First-principles data

r2SCAN gives holmium copper antimonide (Ho$_{3}$Cu$_{3}$Sb$_{4}$) in I$\bar{4}$3d (300 K) a median heat-carrier MFP of 37 nm, a median v$_{g}$ of heat-carrying phonons of 2.2 km s⁻¹ and a median lifetime of the phonons responsible for heat conduction of 16 ps.
r2SCAN predicts that silver bismuth indium sulfide (AgBiIn$_{4}$S$_{8}$) in R3m has a phonon cut-off frequency ν$_{max}$ of 342 1/cm, a mean vibrational frequency of 175 1/cm, a Θ$_{D}$ from the first moment of the phonon DOS of 336 K, a largest gap in the phonon spectrum of 0 1/cm, a zero-point vibrational energy of 32.6 meV atom⁻¹ and a constant-volume specific heat (Cv, 298 K) of 0.314 J/(g K).